Calculated properties

IrY4Te2Se in P2/m by r²SCAN+rVV10 → shear modulus μ 36.5 GPa, Young's modulus (Y) 92.9 GPa, Poisson's ratio ν 0.27, density 6.82 g/cm3, bulk modulus under hydrostatic loading 67.9 GPa, universal anisotropy index A^U 0.73
ZrTaSi in I4/mmm by r²SCAN → shear modulus μ 73.8 GPa, Young's modulus (Y) 192 GPa, Poisson's ratio ν 0.30, density 9.16 g/cm3, bulk modulus under hydrostatic loading 161 GPa, universal anisotropy index A^U 4.4